Calculated properties

CF₅Mn₃O₃ (P6̄2m, #189); r²SCAN+U; maximum magnetic moment on an individual atom 3.90 μB; saturation magnetic polarisation J_s 0.00 T; spin polarization ratio at the Fermi energy (absolute value) 0.0 %; energy change from FM to the most stable non-FM ordering -6 meV per magnetic atom